Within DFT (LDA), the CdS2Se3Zn4 (11-20) surface [R3m] (7.9 Å film) is found to have a surface electron affinity of 4.13 eV.
Within DFT-HSE06, the Ba2F6Zn (103) surface [I4/mmm] (terminated by a half-occupied layer of F over F and F, from the bulk band edges) is found to have a surface electron affinity of 1.24 eV.
Within MS-B86bl, the orthorhombic perovskite zinc metagermanate (100) surface (5.1 Å film) is found to have a surface electron affinity of 4.41 eV.
The (110) surface of Cs2GeBr6 [Fm-3m] (3.8 Å film) was studied in DFT-PBEsol, where its surface electron affinity equals 4.72 eV.
Within DFT-HSE06, the Al4O15Sc2Sr6 (100) surface [C2] (terminated by O over O and SrScO, from the bulk band edges) is found to have a surface electron affinity of 1.25 eV.
Within DFT-r2SCAN, the BCa2HN2 (001) surface [Pnma] (terminated by Ca over N, from the bulk band edges) is found to have a surface electron affinity of 1.68 eV.
Within DFT-r2SCAN, the (110) surface of Al2AsP [I-42d] (ending in Al2AsP over Al2AsP, from the bulk band edges) is found to have a surface electron affinity of 3.93 eV.
Within DFT-HSE06, the Mg3SSe2 (010) surface [Cc] (terminated by Mg2Se2 over Mg2SeS, from the bulk band edges) is found to have a surface electron affinity of 3.08 eV.